[PET-OMAD-S (machine-learned potential)] lithium hexafluorophosphate in R-3, no. 148: cell volume V (hexagonal axes) = 272.3 Å³, number of formula units Z = 3
[LDA] w-aluminium nitride: cell volume V (Z = 2) = 40.84 Å³, volume per atom = 10.21 Å³
[PET-OMat-S (machine-learned potential)] Sb in Pm-3m: cell volume V (1 atom) = 29.61 Å³
[r²SCAN] ZrHf2O6 in C222, no. 21: cell volume V = 444.0 Å³, number of formula units Z = 2, volume per atom = 24.67 Å³
[PBE] titanium aluminium carbide 312 MAX phase: cell volume V (12 atoms) = 152.9 Å³
[SevenNet-l3i5 (machine-learned potential)] In4Al2AsPSb4 in C2: cell volume V (24 atoms) = 750.5 Å³
[PET-OMat-S (machine-learned potential)] GaInN2 in P3m1, no. 156: cell volume V = 111.2 Å³, number of formula units Z = 2
[r²SCAN+rVV10] Ba12Mg2ZrAs8Se4 in P2, no. 3: cell volume V = 922.0 Å³, number of atoms in the cell = 27, volume per atom = 34.15 Å³
[LDA] arsenopyrite-type FeAsTe: cell volume V (Z = 4) = 207.1 Å³, volume per atom = 17.26 Å³
[r²SCAN] La4Al2O in I4/mmm, no. 139: cell volume V = 404.3 Å³, number of atoms in the cell = 14, volume per atom = 28.88 Å³
[LDA] GaN in P63/mmc: cell volume V = 44.06 Å³, number of formula units Z = 2, volume per atom = 11.01 Å³
[MACE-MPA-0 (machine-learned potential)] NbHf2SiC4 in P3m1, no. 156: cell volume V = 114.9 Å³, number of atoms in the cell = 8, volume per atom = 14.36 Å³
[r²SCAN] YHf3N4 in Pm-3m, no. 221: cell volume V = 97.68 Å³, number of formula units Z = 1
[PBEsol] MnNi12Sb3 in P4/mmm, no. 123: cell volume V (16 atoms) = 192.6 Å³
[rMS-RPBEl] P2O2Te in I4/mmm, no. 139: cell volume V (10 atoms) = 141.2 Å³
[r²SCAN] ordered Si0.5Sn0.5 in Pm-3m, no. 221: cell volume V = 42.29 Å³, number of atoms in the cell = 2
[r²SCAN] AuLiTe4 in P2/c: cell volume V = 358.8 Å³, number of atoms in the cell = 12
[PBEsol] Sc3CoCu2 in Cmmm, no. 65: cell volume V = 190.3 Å³, number of atoms in the cell = 12, volume per atom = 15.86 Å³
[PBEsol] zinc-blende cadmium(II) telluride in F-43m, no. 216: cell volume V (8 atoms) = 271.2 Å³
[rev-vdW-DF2] α-niobium(IV) oxide: cell volume V = 1138 Å³, number of formula units Z = 32
[PET-OMat-S (machine-learned potential)] Cu6GaBi in Pmm2, no. 25: cell volume V (Z = 1) = 116.0 Å³
[EAM (force field)] Ta3Mo in P4/nmm, no. 129: cell volume V = 138.8 Å³, number of atoms in the cell = 8, volume per atom = 17.34 Å³
[PET-OMat-S (machine-learned potential)] Ti3Pt4 in I4/mmm, no. 139: cell volume V (14 atoms) = 225.6 Å³
[PET-OMat-S (machine-learned potential)] LuFeO3 in R-3c: cell volume V (hexagonal axes) = 340.2 Å³, number of atoms in the cell = 30, volume per atom = 11.34 Å³